Computed values

According to GGA-PBE, Suzuki-type Li6CoCl8 has a unit cell volume (Z = 4) of 1087 Å³.